First-principles data

| Crystal | Symmetry | Method | Result |
|---|---|---|---|
| trigonal platinum(IV) sulfide | #164 | PBE+D3(BJ) | cell volume (3 atoms) 51.84 Å³ |
| hexagonal RbSe2Yb | #194 | DFT (r2SCAN) | unit cell volume 236.3 Å³; number of atoms in the cell 8 |